Calculated properties

formula & space group & functional & result \\
\hline
TiS$_3$ (titanium trisulphide) & P2$_1$/m, No. 11 & r2SCAN+D3(BJ) & volume of the unit cell 147.0 Å³; number of atoms in the cell 8; volume per atom 18.38 Å³ \\
Sc$_2$AuIn$_8$ & P4/mmm, No. 123 & MACE-MPA-0 (machine-learned potential) & volume of the unit cell (11 atoms) 263.2 Å³ \\
Zr$_3$Pd$_3$Sb$_4$ & I-43d, No. 220 & HSE06+D3 & volume of the unit cell (Z = 4) 783.2 Å³; volume per atom 19.58 Å³ \\
Lu2YN3 & Immm & GGA-PBE & volume of the unit cell (Z = 2) 167.1 Å³ \\